We ran HSE06+D3(BJ) on VTaCSe2 (#156) (+0.75% (11-20) biaxial strain) and found that its atomic volume is 15.0 Å^3/atom.

When CrSbSe4 (C2/m) is calculated with r2SCAN+rVV10, the Cr spin moment magnitude (with SOC) is 2.81 μ_B.

When Ti3O4 (#42) is calculated with r2SCAN+U, the VB1–VB2 splitting in the spin channel of the VBM is 0.18 eV.

When a H interstitial (H_i) in Na3PoF (#221) is calculated with the study of a defect in HSE06 (with r2SCAN+rVV10's lattice and size correction), the HSE06 formation energy of H_i⁺ at the VBM (H2 gas reference) is 0.94 eV.

We ran r2SCAN with HSE06's shift on amorphous Al0.69Hf0.25Si0.06O1.655 (remark: a learned potential made the glass) and found that its calculated E_Tauc is 5.936 eV and its refractive index at 633 nm is 1.790.

When MgAu(SeO3)2 (#12) is calculated with r2SCAN, the mean combined spin moment of each Au atom and the polarization it induces is 1 μ_B.

We ran HSE06+SOC on hole transport in Sr4SbAsO (#107) and found that its thermopower S with 1e+18 carriers/cm³ at 300 K is 459 μV/K, its thermopower S with 1e+19 carriers/cm³ at 300 K is 266 μV/K, its thermopower S with 1e+20 carriers/cm³ at 300 K is 100 μV/K and its thermopower S with 1e+21 carriers/cm³ at 300 K is 29 μV/K.

When Rh5Al2As (#55) is calculated with r2SCAN, the average partial charge on rhodium by Bader partitioning is -0.85 e, the average partial charge on aluminum by Bader partitioning is 2.03 e and the average partial charge on arsenic by Bader partitioning is 0.20 e.

We ran r2SCAN on the (10-11) surface of Fe3Ga2 (#166) (d_slab = 6.7 Å) and found that its work function Φ is 4.37 eV.

When the (110) surface of InS (#139) (InS termination above InS) is calculated with r2SCAN, the vertical relaxation of surface indium (negative towards the centre of the slab) is -0.17 Å and the vertical relaxation of surface sulfur (negative towards the centre of the slab) is 0.01 Å.

We ran r2SCAN+U on ZnMnTeO6 (#163) (remark: without LO-TO splitting) and found that its highest optical phonon frequency at Γ is 723 cm-1.

When HfTi2N2 (#71) is calculated with HSE06, the formation energy from the elements is -1.62 eV/atom.

We ran r2SCAN on CuSnSbS4 (#74) and found that its mean force-constant self-term for Cu is 52 N/m, its mean force-constant self-term for Sn is 131 N/m, its mean force-constant self-term for Sb is 108 N/m and its mean force-constant self-term for S is 99 N/m.

When tetragonal AlGaAs2(100) [zincblende (110)]/orthorhombic SrHfO3(001) is calculated with r2SCAN+rVV10, the separation work is 1.87 J/m^2, the shortest interatomic distance across the interface is 1.78 Å and the interface dipole potential step ΔV is 2.12 eV.

When the (100) surface of CaNiRuGe2 (#119) (d_slab = 8.0 Å) is calculated with vdW-DF-C09, the work function Φ is 3.89 eV.

We ran HSE06 on a neutral vacancy on the B sublattice (VB) (site 1 of 2) in TaNbFe2B2 (#38) (30 atoms per supercell) and found that its average DOS within approximately ±0.4 eV of the Fermi level is 0.312 states/eV per atom, its spin polarization ratio near the Fermi energy is -25.11 %, its total spin moment per cell is 23.68 μ_B and its largest atomic spin magnetic moment is 3.031 μ_B.

We ran HSE06 on the (100) surface of AlB2P2As (#119) (d_slab = 8.6 Å) and found that its calculated band gap Eg is 0.00 eV.

We ran r2SCAN on Nb2V4W3 (#164) and found that its CIE L* is 80, its a* coordinate in CIELAB color space is 1, its CIE b* is 1 and its C*ab is 2.

When NbCoB4 (#191) is calculated with r2SCAN, the density of states at the Fermi level is 0.22 per eV per atom.

We ran r2SCAN on HfPt6In (#123) and found that its atomic volume is 16.1 Å^3/atom.

We ran r2SCAN on NbRhIrZn (I-4m2) and found that its Fermi-level DOS projected onto Nb 4d orbitals (per eV per Nb atom) is 0.47, its Fermi-level DOS projected onto Rh 4d orbitals (per eV per Rh atom) is 0.29, its Fermi-level DOS projected onto Ir 5d orbitals (per eV per Ir atom) is 0.25 and its Fermi-level DOS projected onto Zn 3d orbitals (per eV per Zn atom) is 0.010.

When Ta3In (#123) is calculated with HSE06, the average DOS within approximately ±0.2 eV of the Fermi level is 0.425 states/eV per atom, the average Fermi velocity is 4.365 10⁵ m/s, the modulus of rigidity (Hill average) is 86.96 GPa, the polycrystalline Young's modulus (Hill) is 223.0 GPa, the c11 is 263.5 GPa and the c12 is 147.2 GPa.

When Na2Tl2CoF6 (C2/m) is calculated with r2SCAN+U, the E_above_hull is 51 meV/atom, the volumetric mass density is 5.84 g/cm3 and the formation enthalpy with spin-orbit coupling is -2.343 eV/atom.

We ran r2SCAN on Sc3Ti2TaN6 (#12) and found that its principal EFG component Vzz at the Ti site is -0.97 ×10²¹ V/m², its electric field gradient asymmetry η at the titanium nucleus is 0.11, its magnitude of e²qQ/h at the Ti site is 5.81 MHz, its highest NQR transition frequency for Ti is 1.24 MHz, its principal EFG component Vzz at the Ta site is -1.88 ×10²¹ V/m² and its electric field gradient asymmetry η at the tantalum nucleus is 0.06.